BeZnC (space group F-43m) was studied in HSE06 with spin-orbit coupling where it matters, at 300 K, where its n-type DOS effective mass md* at the HSE06 level equals 0.76 mₑ.